Calculated properties

Calculations on ZrTiSnS$_{6}$ in P3m1, #156 (uniaxial strain ε = -1% along [11$\bar{2}$0]) with r2SCAN+D3(BJ) yield a mean transverse normal strain of 0.217 %.

Calculations on the Sn 3d core level of YCo2Sn2 in P21/m (reference: white tin, in space group 141) with DFT (r2SCAN) yield a Fermi-level-referenced binding energy (BE) of 484.52 eV, a core-electron binding energy shift (ΔCEBE) of -0.38 eV, an initial-state contribution to the binding energy shift of -0.53 eV and a screening correction to the initial-state core-level shift of 0.14 eV.

Calculations on Ti$_{5}$WB$_{9}$ in Cmcm, #63 with DFT (r2SCAN) yield a volume per atom of 9.2 Å^3/atom.

Calculations on Mn$_{2}$GaB$_{6}$ in R$\bar{3}$m, #166 with hybrid DFT (HSE06) yield a lowest ω$_{opt}$(Γ) (< 0 if imaginary) of 135.5 cm^-1.

With GAM, we obtain for PtGeS in P2$_{1}$3, #198 an orientationally averaged effective hole mass (harmonic average) of 0.384 m_0.

With r2SCAN+rVV10, we obtain for a film of Al (001) on TiSi$_{2}$ (001) (C49 type) an ideal work of separation of 2.33 J/m2, a work of adhesion W$_{ad}$ (at most 2γ_metal) of 2.33 J/m2, a Young's contact angle of 18 degrees and a separation between the metal and substrate slabs of 1.88 Å.

Calculations on Ca$_{6}$N$_{3}$I$_{2}$Cl in P$\bar{3}$m1, #164 with DFT (r2SCAN) yield a volume per atom of 21.5 Å^3/atom.

With PBEsol+DMFT at 600 K with a fixed double counting, paramagnetic, we obtain for Mn$_{3}$Ga in Fm$\bar{3}$m, #225 (double counting: fixed, bands: pbesol, kelvin: 600) an E$_{g}$ (DMFT, paramagnetic) of 0.0 eV, a maximum single-axis long-lived local moment of the paramagnetic phase from DMFT of 3.50 Bohr magnetons and a highest DMFT-calculated instantaneous local moment along the quantization axis of 3.68 Bohr magnetons. In experiments on Mn3Ga (tetragonal DO22, I4/mmm), the band gap is 0 eV (a metal, no gap).

With r2SCAN+rVV10, we obtain for MgIn$_{2}$SnAs$_{4}$ in I$\bar{4}$2m, #121 a theoretical E$_{g}$ (direct) of 0.64 eV and a theoretical E$_{gap}$ with SO coupling of 0.54 eV.

With DFT (r2SCAN), we obtain for the neutral aluminum vacancy (V$_\text{Al}$) in LaAgAl in Pnma, #62 (at the Al-rich extreme) an E$_{f}$ of 1.25 eV.

Calculations on C$_{10}$H$_{11}$BrO$_{3}$ in Cc, #9 with r2SCAN+rVV10 yield a shortest C–H distance of 1.08 Å, a shortest C–O distance of 1.36 Å and a shortest C–Br distance of 1.96 Å.

Calculations on δ-tantalum mononitride with DFT (r2SCAN) yield a misfit strain for the best symmetry-preserving match to ZnO(0001) of 4.1 %, a minimum matching area on ZnO(0001) within 2% lattice mismatch of 109 Å², a misfit strain for the best simple symmetry-preserving match to ZnO(0001) of 4.1 % and a misfit strain for the best simple lattice match to ZnO(0001) of 4.1 %.

With r2SCAN+U, we obtain for Ca2CrTaO6 in I4/m a formation energy relative to the convex hull of 27 meV per atom, a calculated density of 5.88 g/cm^3 and an E$_{form}$ (SOC) of -3.176 eV/atom.

With MACE-MPA-0 (machine-learned potential), we obtain for Pb$_{2}$Ti$_{2}$O$_{5}$ in Pmmm, #47 a volume per atom of 14.0 Å^3/atom.

Calculations on B$_{4}$O$_{5}$S in C2, #5 with hybrid DFT (HSE06) yield a theoretical E$_{g}$ (direct) of 5.13 eV.

Calculations on the neutral iron vacancy (V$_\text{Fe}$) in Fe$_{2}$CoNiPt$_{2}$ in Fdd2, #43 with DFT (r2SCAN) yield a vacancy-induced change in total magnetic moment of -2.8 Bohr magnetons.